First-principles data

[DFT-r2SCAN] TiSi₂C₃ [No. 156], at 15 GPa: volume per atom = 10.5 Å³/atom
[r2SCAN+DMFT at 600 K with a fixed double counting] Ti₆PtAu [No. 200]: minimum of the magnetic-ion character at the VBM and at the CBM (DMFT, 0 if gapless or if the gap is set by a wide band) = 0.00 %
[DFT-HSE06] CaLa₂ThN₄ [No. 139]: calculated E_gap = 1.12 eV
[r2SCAN + spin-orbit coupling] ordered GeTe₀.₈Se₀.₂ [No. 12] (remark: The undoped crystal's own electrons and holes change the coefficient by 10 μV/K or more up to 10¹⁸ per cm³ at 300 K, up to 10¹⁹ at 600 K and up to 10²⁰ at 900 K, and the second set's often at heavier doping and lower temperature too. Those values hang on the gap, and on giving electrons and holes the same relaxation time. r2SCAN usually makes a gap too narrow. HSE06 gives these bands a gap of 0.28 eV): intrinsic carrier concentration n_i at room temperature = 5.1e+17 cm^-3, intrinsic carrier concentration n_i at T = 600 K = 6.1e+18 cm^-3, intrinsic carrier concentration n_i at T = 900 K = 2.8e+19 cm^-3
[DFT-r2SCAN] CaMg2Ru [Cmcm]: calculated E_gap = 0.00 eV
[DFT-r2SCAN] Hf₃GeN [No. 63]: incompressibility = 181 GPa
[DFT-r2SCAN] RbFeNpN3 [P-1], 237Np Mössbauer spectrum: Np isomer shift relative to NpAl₂ = -24 mm/s
[HSE06 + spin-orbit coupling] interface of In₀.₅₆₂₅Al₀.₄₃₇₅As₀.₄₃₇₅P₀.₅₆₂₅ with Al₀.₃₇₅In₀.₆₂₅P, (001) orientation, at the in-plane lattice constant of GaAs: conduction band offset (second layer relative to the first layer) = 0.009 eV, valence band offset (first layer relative to the second layer) = 0.275 eV, calculated E_g(first layer) = 1.901 eV, calculated E_g(second layer) = 2.185 eV
[DFT-r2SCAN] ScMg₂Pd₂Zn [No. 26]: minimum palladium–zinc bond distance d_min = 2.57 Å, minimum magnesium–palladium bond distance d_min = 2.65 Å, minimum scandium–palladium bond distance d_min = 2.78 Å
[r2SCAN+U] GaCrTeO6 [P42nm] (remark: without LO-TO splitting): top zone-centre optical mode = 792 cm^-1
[DFT-r2SCAN] La₂PdInO₆ [No. 14]: volume per atom = 13.7 Å³/atom
[evGW0@r2SCAN] Co₈P₈Te₅Se₃ [No. 1], -1% biaxial strain in the (001) plane: calculated E_gap = 1.15 eV
[DFT-r2SCAN] Ba2CaPd3O6 [Fmmm]: incompressibility = 86 GPa
[DFT-r2SCAN] Sc₄AlGe₇ [No. 119]: Im ε_inter at ħω = 0.5 eV = 106, Im ε_inter at ħω = 0.75 eV = 65, Im ε_inter at ħω = 1 eV = 39, Im ε_inter at ħω = 1.25 eV = 26, Im ε_inter at ħω = 1.5 eV = 23, Im ε_inter at ħω = 2 eV = 20
[DFT-HSE06] AgAlSeS [No. 9], (110) surface, top layer Ag, then Se and Ag, from the bulk band edges: surface ionization potential (IP) = 6.24 eV
[r2SCAN+U] Cs₂UBr₄F₂ [No. 12]: volume per atom = 34.3 Å³/atom
[r2SCAN+rVV10] LaPtSb [No. 156]: real part of the dielectric constant at a wavelength of 633 nm = 5.1, ε_2 at 633 nm = 12
[r2SCAN with hybrid band edges] a-Y₀.₇Si₀.₃ON₀.₄₃ on InGaAs₂ (remark: a learned potential made the glass; this method failed its lab check): electron tunneling barrier = 2.56 eV, hole tunneling barrier = 1.503 eV
[r2SCAN+rVV10] ZnAl₂Te₄ [No. 82]: shear modulus of elasticity = 22.6 GPa, tensile modulus = 56.4 GPa, Poisson coefficient = 0.25, mass density = 4.91 g/cc, bulk modulus B = 37.3 GPa, A_U = 0.80 [experiment: density = 4.95 g/cm³ (defect chalcopyrite, structure uncertain)]
[r2SCAN with HSE06 band edges] BaGa₂Ge₂O₈ [No. 14], F substitutional on O, site 4e at 0.43 0.19 0.57: zero-phonon line for hole capture in charge state -1 = 3.47 eV, Franck–Condon shift for hole capture at charge -1 = 2.18 eV, photoluminescence linewidth at room temperature for recombination of a valence-band hole with the defect in charge state -1 = 0.83 eV
[DFT-r2SCAN] Rb₂CdSnO₄ [No. 82]: shear modulus of elasticity = 13 GPa, tensile modulus = 35 GPa
[r2SCAN with HSE06 band edges] PrHo₃S₆ [No. 11], interstitial H (remark: 4f levels left out): (1-/1+) transition level above the valence band = 1.44 eV, (1-/1+) transition level below the conduction band = 0.35 eV
[PET-OMAD-S (machine-learned potential)] Ta₉Sn₂Pb [No. 12], -2.4% biaxial strain in the (100) plane: lowest ω_opt(Γ) (< 0 if imaginary) = 54.48 cm^-1
[DFT-r2SCAN] Ga₂Ti₂O₇ [No. 14]: mean phonon frequency ⟨ω⟩ for Ga atoms = 232 cm^-1, mean phonon frequency ⟨ω⟩ for Ti atoms = 367 cm^-1, mean phonon frequency ⟨ω⟩ for O atoms = 445 cm^-1